| Formula | Space group | Functional | Remark | Theoretical electronic band gap [eV] |
|---|---|---|---|---|
| La3TcO7 | Cmcm, No. 63 | DFT-HSE06 | - | 1.63 |
| Sn4CdSeTe4 | R3m, No. 160 | DFT-r2SCAN | doubtful: the gap is so narrow that the bands may be crossed or inverted | 0.08 |